According to HSE06, Ca2MgS3 [P-3m1] has an electronic dielectric constant of 4.66, an index of refraction (n) of 2.16, a birefringence of 0.003, a normal-incidence reflectance below the band gap of 0.134 and an electronic polarizability volume of 16.7 Å³ per formula unit.

At the r2SCAN and r2SCAN+rVV10 level, TaSr3As3O [Pnma] shows an electronic dielectric constant of 6.67, an ε_0 − ε_∞ of 5.17, an index of refraction (n) of 2.58, a birefringence of 0.355, a normal-incidence reflectance below the band gap of 0.195 and an electronic polarizability volume of 34.5 Å³ per formula unit.

At the r2SCAN level, Mg3PN [P4/mbm] shows an electronic dielectric constant of 7.74, an ε_0 − ε_∞ of 23.7, an index of refraction (n) of 2.78, a birefringence of 0.016, a normal-incidence reflectance below the band gap of 0.222 and an electronic polarizability volume of 11.9 Å³ per formula unit.

At the HSE06 level, GaScBa2O5 [Imma] shows an electronic dielectric constant of 3.73, an index of refraction (n) of 1.93, a birefringence of 0.026, a normal-incidence reflectance below the band gap of 0.101 and an electronic polarizability volume of 15.6 Å³ per formula unit.

At the HSE06 level, RuMnBa4O8 [Cmmm] shows an electronic dielectric constant of 4.85, an index of refraction (n) of 2.20, a birefringence of 0.029, a normal-incidence reflectance below the band gap of 0.141 and an electronic polarizability volume of 29.0 Å³ per formula unit.

According to HSE06, GeTa2O6 [Cc] has an electronic dielectric constant of 4.91, an index of refraction (n) of 2.22, a birefringence of 0.113, a normal-incidence reflectance below the band gap of 0.143 and an electronic polarizability volume of 15.4 Å³ per formula unit.

At the HSE06 level, AlBiSrS4 [P2_1/m] shows an electronic dielectric constant of 6.23, an index of refraction (n) of 2.50, a birefringence of 0.170, a normal-incidence reflectance below the band gap of 0.183 and an electronic polarizability volume of 25.7 Å³ per formula unit.

According to HSE06, double perovskite FeCoLa2O6 [R-3] has an electronic dielectric constant of 5.73, an index of refraction (n) of 2.39, a birefringence of 0.052, a normal-incidence reflectance below the band gap of 0.169 and an electronic polarizability volume of 16.9 Å³ per formula unit.

At the r2SCAN and r2SCAN+rVV10 level, Al4CdSb4S [R3m] shows an electronic dielectric constant of 9.19, an ε_0 − ε_∞ of 2.13, an index of refraction (n) of 3.03, a birefringence of 0.010, a normal-incidence reflectance below the band gap of 0.254 and an electronic polarizability volume of 49.5 Å³ per formula unit.

According to HSE06, double perovskite Ti2MnCaO6 [P4_2mc] has an electronic dielectric constant of 5.25, an index of refraction (n) of 2.29, a birefringence of 0.029, a normal-incidence reflectance below the band gap of 0.154 and an electronic polarizability volume of 15.1 Å³ per formula unit.

According to r2SCAN+U and HSE06, β-CoB4O7 has an electronic dielectric constant of 3.17, an ε_0 − ε_∞ of 5.88, an index of refraction (n) of 1.78, a birefringence of 0.044, a normal-incidence reflectance below the band gap of 0.079 and an electronic polarizability volume of 9.10 Å³ per formula unit.

At the HSE06 level, AlGaNiO4 [Imma] shows an electronic dielectric constant of 3.63, an index of refraction (n) of 1.90, a birefringence of 0.006, a normal-incidence reflectance below the band gap of 0.097 and an electronic polarizability volume of 7.54 Å³ per formula unit.

At the r2SCAN+U and HSE06 level, CrVP2O8F2 [P-1] shows an electronic dielectric constant of 4.10, an ε_0 − ε_∞ of 12.2, an index of refraction (n) of 2.02, a birefringence of 0.450, a normal-incidence reflectance below the band gap of 0.115 and an electronic polarizability volume of 19.8 Å³ per formula unit.

At the HSE06 level, C6H16Cl2N2O3 [P2_1] shows an electronic dielectric constant of 2.56, an index of refraction (n) of 1.60, a birefringence of 0.053, a normal-incidence reflectance below the band gap of 0.053 and an electronic polarizability volume of 20.1 Å³ per formula unit.

According to r2SCAN+U and HSE06, R-MnO2 has an electronic dielectric constant of 7.11, an ε_0 − ε_∞ of 7.71, an index of refraction (n) of 2.67, a birefringence of 0.666, a normal-incidence reflectance below the band gap of 0.207 and an electronic polarizability volume of 4.79 Å³ per formula unit. When MnO2 (pyrolusite, P42/mnm) is measured, the refractive index is 2.4 (at 589 nm).

According to r2SCAN, TaGaO4 [I4_1md] has an electronic dielectric constant of 4.70, an ε_0 − ε_∞ of 31.3, an index of refraction (n) of 2.17, a birefringence of 0.068, a normal-incidence reflectance below the band gap of 0.136 and an electronic polarizability volume of 8.58 Å³ per formula unit.